First-principles data

At the r²SCAN+rVV10 level, Ag2MgSnTe4 (I-42m) shows a m*_DOS (electrons) of 0.10 m_e, a 300 K effective density of conduction-band states NC of 8e+17 cm⁻³, an energy offset of the second conduction band from the first of 1.47 eV, an effective mass (holes) of 0.51 m_e, a density of states effective mass of holes of 1.1 m_e and a NV (300 K) of 3.1e+19 cm⁻³. According to DFT-r2SCAN, CuCaSrO₂Cl₂ (I4mm) has a m*_DOS (electrons) of 2.6 m_e, a 300 K effective density of conduction-band states NC of 1.1e+20 cm⁻³, a separation between the lowest conduction band and the next one of the same spin of 3.67 eV, an effective mass (holes) of 0.58 m_e, a density of states effective mass of holes of 2.5 m_e and a NV (300 K) of 9.8e+19 cm⁻³. According to r²SCAN+rVV10, C₅H₅BBrF₄N (C2/c) has a m*_DOS (electrons) of 5.6 m_e, a 300 K effective density of conduction-band states NC of 3.3e+20 cm⁻³, an energy offset of the second conduction band from the first of 0.00 eV, an effective mass (holes) of 3.8 m_e, a density of states effective mass of holes of 6.1 m_e and a NV (300 K) of 3.8e+20 cm⁻³. At the DFT-r2SCAN level, BaGeTeO6 (P-6c2) shows a m*_DOS (electrons) of 0.52 m_e, a 300 K effective density of conduction-band states NC of 9.3e+18 cm⁻³, an energy offset of the second conduction band from the first of 0.49 eV, an effective mass (holes) of 2.4 m_e, a density of states effective mass of holes of 3.8 m_e and a NV (300 K) of 1.9e+20 cm⁻³. At the r²SCAN+rVV10 level, GaCuBrCl₃ (P1) shows a m*_DOS (electrons) of 0.48 m_e, a 300 K effective density of conduction-band states NC of 8.4e+18 cm⁻³, an energy offset of the second conduction band from the first of 2.07 eV, an effective mass (holes) of 13 m_e, a density of states effective mass of holes of 15 m_e and a NV (300 K) of 1.5e+21 cm⁻³. At the DFT-r2SCAN level, Cs3AcF7 (Cm) shows a m*_DOS (electrons) of 22 m_e, a 300 K effective density of conduction-band states NC of 2.6e+21 cm⁻³, an effective mass (holes) of 3.4 m_e, a density of states effective mass of holes of 4.6 m_e, a NV (300 K) of 2.5e+20 cm⁻³ and a spacing between the uppermost valence band and the next one of like spin of 0.14 eV. At the DFT-r2SCAN level, Eu₂SiO₃Cl₂ (I4/m) shows a m*_DOS (electrons) of 0.33 m_e, a 300 K effective density of conduction-band states NC of 4.7e+18 cm⁻³, a separation between the lowest conduction band and the next one of the same spin of 0.66 eV, an E_CBM(opposite spin) − E_CBM of 0.40 eV, a density of states effective mass of holes of 34 m_e and a NV (300 K) of 5e+21 cm⁻³. According to DFT-r2SCAN, LiSrCeS3 (Pnma) has a m*_DOS (electrons) of 2.3 m_e, a 300 K effective density of conduction-band states NC of 8.6e+19 cm⁻³, a separation between the lowest conduction band and the next one of the same spin of 0.00 eV, a density of states effective mass of holes of 31 m_e, a NV (300 K) of 4.3e+21 cm⁻³ and a spacing between the uppermost valence band and the next one of like spin of 0.00 eV. According to r²SCAN+U, UHg₂TlBr₆ (Fm3̄m) has a m*_DOS (electrons) of 15 m_e, a 300 K effective density of conduction-band states NC of 1.4e+21 cm⁻³, a separation between the lowest conduction band and the next one of the same spin of 0.00 eV, an effective mass (holes) of 3.3 m_e, a density of states effective mass of holes of 7.0 m_e and a NV (300 K) of 4.6e+20 cm⁻³. According to DFT-r2SCAN, CoAsTe (P2₁3) has a m*_DOS (electrons) of 4.8 m_e, a 300 K effective density of conduction-band states NC of 2.6e+20 cm⁻³, an energy offset of the second conduction band from the first of 0.00 eV, an effective mass (holes) of 0.40 m_e, a density of states effective mass of holes of 2.2 m_e and a NV (300 K) of 8.2e+19 cm⁻³. According to DFT-r2SCAN, PmCeNa₂S₄ (P2/m) has a m*_DOS (electrons) of 0.74 m_e, a 300 K effective density of conduction-band states NC of 1.6e+19 cm⁻³, a separation between the lowest conduction band and the next one of the same spin of 0.00 eV, an E_CBM(opposite spin) − E_CBM of 0.08 eV, an effective mass (holes) of 48 m_e and a density of states effective mass of holes of 14 m_e. At the DFT-r2SCAN level, PtCuSr₃O₆ (C2/c) shows a m*_DOS (electrons) of 22 m_e, a 300 K effective density of conduction-band states NC of 2.7e+21 cm⁻³, a separation between the lowest conduction band and the next one of the same spin of 0.00 eV, an effective mass (holes) of 4.6 m_e, a density of states effective mass of holes of 8.5 m_e and a NV (300 K) of 6.2e+20 cm⁻³. According to r²SCAN+rVV10, C7H9NOS (P21/c) has a m*_DOS (electrons) of 4.3 m_e, a 300 K effective density of conduction-band states NC of 2.2e+20 cm⁻³, an energy offset of the second conduction band from the first of 0.00 eV, an effective mass (holes) of 9.5 m_e, a density of states effective mass of holes of 14 m_e and a NV (300 K) of 1.3e+21 cm⁻³. At the DFT-r2SCAN level, TaBa₃N₃Cl₂ (P6₃cm) shows a m*_DOS (electrons) of 1.9 m_e, a 300 K effective density of conduction-band states NC of 6.3e+19 cm⁻³, an energy offset of the second conduction band from the first of 0.24 eV, an effective mass (holes) of 3.4 m_e, a density of states effective mass of holes of 2.4 m_e and a NV (300 K) of 9.3e+19 cm⁻³. According to r²SCAN+rVV10, C₁₄H₈Cl₅O₃PS (P1̄) has a m*_DOS (electrons) of 4.4 m_e, a 300 K effective density of conduction-band states NC of 2.3e+20 cm⁻³, an energy offset of the second conduction band from the first of 0.05 eV, an effective mass (holes) of 4.7 m_e, a density of states effective mass of holes of 5.6 m_e and a NV (300 K) of 3.4e+20 cm⁻³. At the DFT-r2SCAN level, RuCs₃F₆ (C2/m) shows a m*_DOS (electrons) of 19 m_e, a 300 K effective density of conduction-band states NC of 2.1e+21 cm⁻³, a separation between the lowest conduction band and the next one of the same spin of 1.80 eV, an E_CBM(opposite spin) − E_CBM of 1.53 eV, a density of states effective mass of holes of 19 m_e and a NV (300 K) of 2e+21 cm⁻³. At the r²SCAN+rVV10 level, C₄H₇InO₅ (Cmcm) shows a m*_DOS (electrons) of 0.80 m_e, a 300 K effective density of conduction-band states NC of 1.8e+19 cm⁻³, an energy offset of the second conduction band from the first of 0.41 eV, an effective mass (holes) of 4.9 m_e, a density of states effective mass of holes of 4.2 m_e and a NV (300 K) of 2.1e+20 cm⁻³. At the r²SCAN+rVV10 level, W2Te3Se (P-6m2) shows a m*_DOS (electrons) of 0.94 m_e, a 300 K effective density of conduction-band states NC of 2.3e+19 cm⁻³, an energy offset of the second conduction band from the first of 0.96 eV, an effective mass (holes) of 0.74 m_e, a density of states effective mass of holes of 1.2 m_e and a NV (300 K) of 3.1e+19 cm⁻³. According to r²SCAN+rVV10, AuLa₃S₆ (P1̄) has a m*_DOS (electrons) of 2.2 m_e, a 300 K effective density of conduction-band states NC of 8.3e+19 cm⁻³, an energy offset of the second conduction band from the first of 1.80 eV, an effective mass (holes) of 1.1 m_e, a density of states effective mass of holes of 4.6 m_e and a NV (300 K) of 2.4e+20 cm⁻³. At the DFT-r2SCAN level, Ti₂SrBaN₄ (P4mm) shows a m*_DOS (electrons) of 1.1 m_e, a 300 K effective density of conduction-band states NC of 2.8e+19 cm⁻³, an energy offset of the second conduction band from the first of 1.20 eV, an effective mass (holes) of 1.0 m_e, a density of states effective mass of holes of 4.1 m_e and a NV (300 K) of 2.1e+20 cm⁻³. According to DFT-r2SCAN, PtPbTeO₆ (P3̄1c) has a m*_DOS (electrons) of 5.4 m_e, a 300 K effective density of conduction-band states NC of 3.1e+20 cm⁻³, an energy offset of the second conduction band from the first of 0.04 eV, an effective mass (holes) of 2.5 m_e, a density of states effective mass of holes of 5.6 m_e and a NV (300 K) of 3.3e+20 cm⁻³. According to r²SCAN+U+rVV10, TiIn₂NaI₆ (P1) has a m*_DOS (electrons) of 2.4 m_e, a 300 K effective density of conduction-band states NC of 9.2e+19 cm⁻³, a separation between the lowest conduction band and the next one of the same spin of 0.08 eV, an E_CBM(opposite spin) − E_CBM of 0.72 eV, an effective mass (holes) of 3.0 m_e and a density of states effective mass of holes of 3.0 m_e. According to DFT-r2SCAN, Sr₂CmNbO₆ (P2₁/c) has a m*_DOS (electrons) of 1.1 m_e, a 300 K effective density of conduction-band states NC of 2.9e+19 cm⁻³, a separation between the lowest conduction band and the next one of the same spin of 0.08 eV, an effective mass (holes) of 9.9 m_e, a density of states effective mass of holes of 8.0 m_e and a NV (300 K) of 5.6e+20 cm⁻³. At the r²SCAN+rVV10 level, ScBaTe₂F (P4/mmm) shows a m*_DOS (electrons) of 0.45 m_e, a 300 K effective density of conduction-band states NC of 7.7e+18 cm⁻³, an energy offset of the second conduction band from the first of 0.64 eV, an effective mass (holes) of 0.34 m_e, a density of states effective mass of holes of 0.36 m_e and a NV (300 K) of 5.4e+18 cm⁻³.